{"compound": "Li2Pb9(P4O13)2(P2O7)2", "space_group": "P-1", "method": "DFT-HSE06", "theoretical least direct gap [eV]": 5.31, "theoretical band gap with spin-orbit coupling [eV]": 4.90, "theoretical least direct gap with spin-orbit coupling [eV]": 4.93}
{"compound": "HfB12 (hafnium dodecaboride)", "space_group": "Fm-3m", "method": "PBEsol + SOC", "electron phonon coupling lambda": 0.69, "three lowest branches share of lambda [%]": 62, "superconducting temperature [K]": 3.7, "superconducting temperature anisotropic [K]": 3.6, "superconducting temperature by McMillan's formula [K]": 4.8, "superconducting temperature by Allen and Dynes formula [K]": 5.0}
{"compound": "TiNiRhPd", "space_group": "Pmmm", "method": "DFT-r2SCAN", "resistivity times mean free path along worst axis [×10⁻¹⁶ Ω m²]": 17.6, "spin polarisation of current [%]": -24}
{"compound": "Y2ScZn6Al6", "space_group": "Fmmm", "system": "+2.4% uniaxial strain along [001]", "method": "r2SCAN+rVV10", "volume [Å³/atom]": 17.8}
{"compound": "LiZnPO4·H2O", "space_group": "Pna21", "method": "DFT-r2SCAN", "electron density of states mass [m_e]": 0.54, "effective density of conduction states at 300 K [per cm³]": 9.8e+18, "distance to the next conduction band [eV]": 1.16, "hole mass [m_e]": 10, "hole density of states mass [m_e]": 12, "effective density of valence states at 300 K [per cm³]": 1e+21}
{"compound": "Ba6Ni5O15", "space_group": "R32", "system": "+2% biaxial strain in the (10-10) plane", "method": "DFT-PBEsol", "net magnetic moment [μB/atom]": 0.08}
{"compound": "double perovskite strontium yttrium ruthenate", "system": "neutral O vacancy (V_O), site 4e at 0.34 0.23 0.04, O-rich", "method": "DFT-r2SCAN", "formation energy [eV]": 4.24}
{"compound": "Al2S3", "space_group": "Fddd", "method": "DFT-r2SCAN", "energy above hull [meV/atom]": 56, "cohesive energy [eV/atom]": 4.40, "density [g/cm³]": 2.78, "lab value": "Al2S3 (P61): cohesive energy = 4.59 eV per atom (heats of formation); Al2S3 (wurtzite, P63mc): density = 2.55 g/cm³"}